DFT results

Task: estimate the r2SCAN + spin-orbit coupling result for Ca3AsN (space group Pm-3m) (remark: The undoped crystal's own electrons and holes change the coefficient by 10 μV/K or more up to 10¹⁸ per cm³ at 900 K, and the second set's often at heavier doping and lower temperature too. Those values hang on the gap, and on giving electrons and holes the same relaxation time. r2SCAN usually makes a gap too narrow. HSE06 gives these bands a gap of 1.44 eV).
Answer: undoped electrical conductivity over relaxation time at 600 K 0.00020 ×10¹⁸ per Ω m s and undoped electrical conductivity over relaxation time at 900 K 0.011 ×10¹⁸ per Ω m s

Task: estimate the HSE06 + spin-orbit coupling result for HgSnS (space group P3m1).
Answer: undoped electrical conductivity over relaxation time at room temperature 3.9e-05 ×10¹⁸ per Ω m s, undoped electrical conductivity over relaxation time at 600 K 0.037 ×10¹⁸ per Ω m s and undoped electrical conductivity over relaxation time at 900 K 0.46 ×10¹⁸ per Ω m s

Task: estimate the HSE06 + spin-orbit coupling result for CdGeAsP (space group I212121).
Answer: undoped electrical conductivity over relaxation time at 600 K 7.3e-05 ×10¹⁸ per Ω m s and undoped electrical conductivity over relaxation time at 900 K 0.0049 ×10¹⁸ per Ω m s

Task: estimate the r2SCAN + spin-orbit coupling result for InPt2Zr2Sb (space group I-42d, #122) (remark: The undoped crystal's own electrons and holes change the coefficient by 10 μV/K or more up to 10¹⁹ per cm³ at 900 K, and the second set's often at heavier doping and lower temperature too. Those values hang on the gap, and on giving electrons and holes the same relaxation time. HSE06 gives these bands a gap of 1.16 eV).
Answer: intrinsic σ/τ along the a axis at 600 K 0.00084 ×10¹⁸ per Ω m s, intrinsic σ/τ along the a axis at 900 K 0.034 ×10¹⁸ per Ω m s, relaxation-time-normalized electrical conductivity of the undoped crystal parallel to the c axis at 600 K 0.00083 ×10¹⁸ per Ω m s and relaxation-time-normalized electrical conductivity of the undoped crystal parallel to the c axis at 900 K 0.031 ×10¹⁸ per Ω m s

Task: estimate the r2SCAN + spin-orbit coupling result for ScAg5F8 (space group C2, #5) (remark: The undoped crystal's own electrons and holes change the coefficient by 10 μV/K or more up to 10¹⁹ per cm³ at 900 K, and the second set's often at heavier doping and lower temperature too. Those values, of which some even have their sign reversed, hang on the gap, and on giving electrons and holes the same relaxation time. r2SCAN usually makes a gap too narrow. HSE06 gives these bands a gap of 2.71 eV; The holes are so heavy that they may hop rather than move in bands, which the calculation assumes).
Answer: σ/τ (undoped, best-conducting axis, 900 K) 0.0080 ×10¹⁸ per Ω m s, σ_2/τ (undoped, 900 K) 0.0072 ×10¹⁸ per Ω m s and undoped conductivity-to-relaxation-time ratio in the third most conductive principal direction at 900 K 0.0061 ×10¹⁸ per Ω m s

Task: estimate the r2SCAN + spin-orbit coupling result for BiInS3 (space group P21/m) (remark: The undoped crystal's own electrons and holes change the coefficient by 10 μV/K or more up to 10¹⁸ per cm³ at 900 K, and the second set's often at heavier doping and lower temperature too. Those values hang on the gap, and on giving electrons and holes the same relaxation time. r2SCAN usually makes a gap too narrow. HSE06 gives these bands a gap of 1.39 eV).
Answer: undoped electrical conductivity over relaxation time at 600 K 0.00023 ×10¹⁸ per Ω m s and undoped electrical conductivity over relaxation time at 900 K 0.013 ×10¹⁸ per Ω m s

Q: What does r2SCAN + spin-orbit coupling give for CaSrSb (space group I4/mmm, #139) (remark: The undoped crystal's own electrons and holes change the coefficient by 10 μV/K or more up to 10¹⁸ per cm³ at 300 K, up to 10²⁰ at 600 K and up to 10²¹ at 900 K, and the second set's often at heavier doping and lower temperature too. Those values, of which some even have their sign reversed, hang on the gap, and on giving electrons and holes the same relaxation time. r2SCAN usually makes a gap too narrow)?
A: The undoped electrical conductivity over relaxation time at room temperature is 0.013 ×10¹⁸ per Ω m s, the undoped electrical conductivity over relaxation time at 600 K is 0.72 ×10¹⁸ per Ω m s and the undoped electrical conductivity over relaxation time at 900 K is 3.2 ×10¹⁸ per Ω m s.

Q: What does r2SCAN + spin-orbit coupling give for InAg2BSe4 (space group I-4, #82) (remark: The undoped crystal's own electrons and holes change the coefficient by 10 μV/K or more up to 10¹⁸ per cm³ at 900 K, and the second set's often at heavier doping and lower temperature too. Those values hang on the gap, and on giving electrons and holes the same relaxation time. r2SCAN usually makes a gap too narrow. HSE06 gives these bands a gap of 1.51 eV)?
A: The intrinsic σ/τ along the a axis at 600 K is 0.00088 ×10¹⁸ per Ω m s, the intrinsic σ/τ along the a axis at 900 K is 0.034 ×10¹⁸ per Ω m s, the relaxation-time-normalized electrical conductivity of the undoped crystal parallel to the c axis at 600 K is 0.00083 ×10¹⁸ per Ω m s and the relaxation-time-normalized electrical conductivity of the undoped crystal parallel to the c axis at 900 K is 0.031 ×10¹⁸ per Ω m s.

Task: estimate the r2SCAN + spin-orbit coupling result for ZrSe3 (space group P21/m) (remark: The undoped crystal's own electrons and holes change the coefficient by 10 μV/K or more up to 10¹⁸ per cm³ at 600 K and up to 10¹⁹ at 900 K, and the second set's often at heavier doping and lower temperature too. Those values, of which some even have their sign reversed, hang on the gap, and on giving electrons and holes the same relaxation time. r2SCAN usually makes a gap too narrow. HSE06 gives these bands a gap of 0.93 eV).
Answer: undoped electrical conductivity over relaxation time at room temperature 9e-05 ×10¹⁸ per Ω m s, undoped electrical conductivity over relaxation time at 600 K 0.060 ×10¹⁸ per Ω m s and undoped electrical conductivity over relaxation time at 900 K 0.66 ×10¹⁸ per Ω m s

Q: What does HSE06 + spin-orbit coupling give for GaSiTe (space group R-3m, #166)?
A: The undoped electrical conductivity over relaxation time at 600 K is 0.00018 ×10¹⁸ per Ω m s and the undoped electrical conductivity over relaxation time at 900 K is 0.011 ×10¹⁸ per Ω m s.

Q: What does r2SCAN + spin-orbit coupling give for InHgAsSe (space group R3m, #160) (remark: The undoped crystal's own electrons and holes change the coefficient by 10 μV/K or more up to 10¹⁹ per cm³ at 300 K, up to 10¹⁹ at 600 K and up to 10²⁰ at 900 K, and the second set's often at heavier doping and lower temperature too. Those values, of which some even have their sign reversed, hang on the gap, and on giving electrons and holes the same relaxation time. r2SCAN can close a real gap)?
A: The intrinsic σ/τ along the a axis at room temperature is 0.53 ×10¹⁸ per Ω m s, the intrinsic σ/τ along the a axis at 600 K is 1.5 ×10¹⁸ per Ω m s, the intrinsic σ/τ along the a axis at 900 K is 2.7 ×10¹⁸ per Ω m s, the relaxation-time-normalized electrical conductivity of the undoped crystal parallel to the c axis at room temperature is 0.33 ×10¹⁸ per Ω m s, the relaxation-time-normalized electrical conductivity of the undoped crystal parallel to the c axis at 600 K is 1.2 ×10¹⁸ per Ω m s and the relaxation-time-normalized electrical conductivity of the undoped crystal parallel to the c axis at 900 K is 2.4 ×10¹⁸ per Ω m s.

Task: estimate the HSE06 + spin-orbit coupling result for BiGaNi2Zr2 (space group I-42d, #122).
Answer: undoped electrical conductivity over relaxation time at room temperature 2.6e-05 ×10¹⁸ per Ω m s, undoped electrical conductivity over relaxation time at 600 K 0.031 ×10¹⁸ per Ω m s and undoped electrical conductivity over relaxation time at 900 K 0.43 ×10¹⁸ per Ω m s